CsK<sub>5</sub>O<sub>2</sub>I<sub>2</sub> [Cmmm, No. 65] by r²SCAN+rVV10 → principal component of the electric field gradient at the cesium site -26.8 ×10²¹ V/m², EFG asymmetry parameter η at the Cs site 0.02, size of the Cs NMR quadrupolar coupling C<sub>Q</sub> 2.22 MHz, frequency of the uppermost Cs NQR line 0.476 MHz, principal component of the electric field gradient at the oxygen site -1.55 ×10²¹ V/m², EFG asymmetry parameter η at the O site 0.11
Pm-3m TbMg(100)/F-43m ZnSe(100) by r²SCAN+rVV10 with HSE06 band edges (remark: this method failed a lab check: a barrier's change between two metals on one substrate; 4f levels left out) → Schottky barrier height for electrons 0.760 eV, Schottky barrier height for holes 1.58 eV
MnFeSi<sub>2</sub> [P4/mmm, No. 123] by r²SCAN → lightness in the CIE L*a*b* color space 71, CIE 1976 a* coordinate -2, CIELAB b* -8, CIE 1976 a,b chroma 8
perovskite RbMnF3 [Pm-3m] by PBEsol+U (remark: not the ground state) → maximum atom-resolved spin moment 4.666 μ_B
TiSi<sub>2</sub>O<sub>6</sub> [C2/c, No. 15] by r²SCAN → single-axis rms displacement u<sub>rms</sub> (Ti, 298 K) 0.064 Å, single-axis rms displacement u<sub>rms</sub> (Si, 298 K) 0.065 Å, single-axis rms displacement u<sub>rms</sub> (O, 298 K) 0.085 Å
fluorine interstitial defect at the interface formed by Si<sub>0.5</sub>Ge<sub>0.5</sub> on the (001) face of germanium, 1.55×10¹⁴ per cm² by HSE (remark: the alloy is an ordered stand-in) → energy of an interstitial in bulk Ge relative to the main interface site 0.28 eV, energy difference, interfacial interstitial minus principal interface site 0.00 eV, ΔE (interstitial in Si<sub>0.5</sub>Ge<sub>0.5</sub> interior minus main interface site) 0.10 eV
LiLa<sub>2</sub>Ge<sub>4</sub>Si<sub>2</sub> [Cmmm, No. 65] by r²SCAN → reflectance trough wavelength 410 nm, reflectivity at the bottom of the spectral dip 48 %
Na<sub>5</sub>CmO<sub>4</sub> [Immm, No. 71] by r²SCAN → effective hole mass parallel to a 2.6 m_e, hole eff. mass (b direction) 7.5 m_e
Ca2CuAu [Amm2] by r²SCAN → reflectance trough wavelength 630 nm, reflectivity at the bottom of the spectral dip 54 %
wurtzite-derived beta-CuGaO<sub>2</sub> by r²SCAN → principal component of the electric field gradient at the copper site -5.88 ×10²¹ V/m², EFG asymmetry parameter η at the Cu site 0.97, size of the Cu NMR quadrupolar coupling C<sub>Q</sub> 31.3 MHz, frequency of the uppermost Cu NQR line 17.9 MHz, principal component of the electric field gradient at the gallium site -0.70 ×10²¹ V/m², EFG asymmetry parameter η at the Ga site 0.50
ABW-type CsAlSiO<sub>4</sub> by r²SCAN → principal component of the electric field gradient at the cesium site 3.11 ×10²¹ V/m², EFG asymmetry parameter η at the Cs site 0.55, size of the Cs NMR quadrupolar coupling C<sub>Q</sub> 0.258 MHz, frequency of the uppermost Cs NQR line 0.053 MHz, principal component of the electric field gradient at the aluminum site 0.22 ×10²¹ V/m², EFG asymmetry parameter η at the Al site 0.41
BaRe2O8·H2O [P-1], (001) surface, ending in half a plane of H over half a plane of O, half a plane of H and 2 O, from the bulk band edges by HSE → E<sub>vac</sub> − E<sub>CBM</sub> 3.0 eV
Pd<sub>3</sub>Ag [Pm-3m, No. 221] by r²SCAN → elastic stiffness C11 193 GPa, elastic stiffness C12 140 GPa, elastic stiffness C44 73.2 GPa
Na<sub>3</sub>NpSn<sub>2</sub>Se<sub>6</sub> [C2/m, No. 12] by r²SCAN+rVV10 → electron occupation of the 6d subshell per neptunium atom 2.4, electron occupation of the 5f subshell per neptunium atom 3.9, mean energy of the filled neptunium 5f states measured from the Fermi level -1.35 eV, electron occupation of the 5s subshell per tin atom 1.8, mean energy of the filled tin 5s states measured from the Fermi level -5.70 eV, electron occupation of the 5p subshell per tin atom 1.7
Ca<sub>2</sub>Zn<sub>5</sub>Sn [Cmcm, No. 63] by r²SCAN → 400–700 nm absorption cross section per volume of a sphere in water in the small-particle limit 19 μm²/μm³, 700–1350 nm absorption cross section per volume of a sphere in water in the small-particle limit 5.3 μm²/μm³
ScPdGa [Pnma, No. 62] by r²SCAN → superconducting Tc (mu* = 0.10) 2.2 K, superconducting Tc (mu* = 0.16) 0.98 K